First-principles data

fcc calcium (space group No. 225) | LDA | conventional cell volume 151.8 Å³ | number of atoms in the cell 4